First-principles data

With r²SCAN+rVV10, we obtain for KNaBi$_{2}$Te$_{4}$ (potassium sodium bismuth telluride) (space group R$\bar{3}$m, rhombohedral) a total magnetic moment per formula unit of 0.00 μB. Calculations on Pb$_{7}$ZnTi$_{12}$O$_{32}$ (lead zinc titanium oxide) (space group Cm, monoclinic) with HSE06+D3 yield a net moment of 0.00 μB/formula unit.